crystal  space group  case  method  remark  lattice thermal conductivity κb at 300 K from BTE calculations with an ML potential [W/mK]  phonon thermal conductivity along the c axis at 300 K from the BTE with an ML potential [W/mK]
Sn2PtCaO6  #65  temperature: 300  Boltzmann equation in PET-MAD, on a structure that the potential relaxed and DFT didn't  without scattering by electrons  15.00  20.80